Within DFT-r2SCAN, V4ZnInC2 in P-6m2 is found to have a ⟨ε_2^inter⟩ (800–2500 nm) of 37.
Ca2Ir2Sn in C2/c was studied in DFT-r2SCAN, where its ⟨ε_2^inter⟩ (800–2500 nm) equals 24.
Within DFT-r2SCAN, Ni₉PdAl₂ in P4/mmm is found to have a ⟨ε_2^inter⟩ (800–2500 nm) of 54.
Mg₅Pd₆Pt in Immm was studied in DFT-r2SCAN, where its ⟨ε_2^inter⟩ (800–2500 nm) equals 35.
Within DFT-r2SCAN, V12RuSi3 in Pmmm is found to have a ⟨ε_2^inter⟩ (800–2500 nm) of 68.
Within DFT-r2SCAN, Ta₄CSe₅ in C2/m is found to have a ⟨ε_2^inter⟩ (800–2500 nm) of 11.
Lu5Ge3 in P63/mcm was studied in DFT-r2SCAN, where its ⟨ε_2^inter⟩ (800–2500 nm) equals 18.
Zr6BBi2 in P-62m was studied in DFT-r2SCAN, where its ⟨ε_2^inter⟩ (800–2500 nm) equals 34.
ZnNb₆S₈ in P3̄ was studied in DFT-r2SCAN, where its ⟨ε_2^inter⟩ (800–2500 nm) equals 11.
Sr₂GeSi in Amm2 was studied in DFT-r2SCAN, where its ⟨ε_2^inter⟩ (800–2500 nm) equals 8.7.
Au₂PdAl in Fmmm was studied in DFT-r2SCAN, where its ⟨ε_2^inter⟩ (800–2500 nm) equals 33.
Within DFT-r2SCAN, Mg2Pd8Te in Immm is found to have a ⟨ε_2^inter⟩ (800–2500 nm) of 38.
Within DFT-r2SCAN, Ni₃IrGe₂ in Pmc2₁ is found to have a ⟨ε_2^inter⟩ (800–2500 nm) of 42.
Sc5IrAu2 in Pbam was studied in DFT-r2SCAN, where its ⟨ε_2^inter⟩ (800–2500 nm) equals 32.
Ni₃Cu in P6̄m2 was studied in DFT-r2SCAN, where its ⟨ε_2^inter⟩ (800–2500 nm) equals 55.
CaMg₄Sn₂ in P4₂/mnm was studied in DFT-r2SCAN, where its ⟨ε_2^inter⟩ (800–2500 nm) equals 28.
YZr₂Ti₂ in P4/mbm was studied in DFT-r2SCAN, where its ⟨ε_2^inter⟩ (800–2500 nm) equals 36.
Within DFT-r2SCAN, Y₂AlGe₂ in Immm is found to have a ⟨ε_2^inter⟩ (800–2500 nm) of 19.
PrZn11 in I41/amd was studied in DFT-r2SCAN, where its ⟨ε_2^inter⟩ (800–2500 nm) equals 45.
Pt₂TaGa in P4/mmm was studied in DFT-r2SCAN, where its ⟨ε_2^inter⟩ (800–2500 nm) equals 34.
Within DFT-r2SCAN, SrLa₃Co in Cmmm is found to have a ⟨ε_2^inter⟩ (800–2500 nm) of 37.
Within DFT-r2SCAN, Ti2RuIn in P4/mmm is found to have a ⟨ε_2^inter⟩ (800–2500 nm) of 28.
Within DFT-r2SCAN, Ce₂PO₂ in P3̄m1 is found to have a ⟨ε_2^inter⟩ (800–2500 nm) of 1.9.
Sc₄Pt₃Cu in Pm was studied in DFT-r2SCAN, where its ⟨ε_2^inter⟩ (800–2500 nm) equals 38.
V₂Ni₆Cu in P4₂/mnm was studied in DFT-r2SCAN, where its ⟨ε_2^inter⟩ (800–2500 nm) equals 52.
VFeCoIr in Pmmm was studied in DFT-r2SCAN, where its ⟨ε_2^inter⟩ (800–2500 nm) equals 33.
Pd₆InTe₂ in P6̄2m was studied in DFT-r2SCAN, where its ⟨ε_2^inter⟩ (800–2500 nm) equals 31.
Within DFT-r2SCAN, La₂Ir₄GaP₃ in P4̄m2 is found to have a ⟨ε_2^inter⟩ (800–2500 nm) of 23.
Ti₆Ge₅ in Ibam was studied in DFT-r2SCAN, where its ⟨ε_2^inter⟩ (800–2500 nm) equals 32.
Ca₄Ni₂CuC₅ in C2/m was studied in DFT-r2SCAN, where its ⟨ε_2^inter⟩ (800–2500 nm) equals 9.0.
Ca₂GaBiAs in P2₁/m was studied in r2SCAN+rVV10, where its ⟨ε_2^inter⟩ (800–2500 nm) equals 4.9.
BaLa₃Ag₄ in P4/mmm was studied in DFT-r2SCAN, where its ⟨ε_2^inter⟩ (800–2500 nm) equals 19.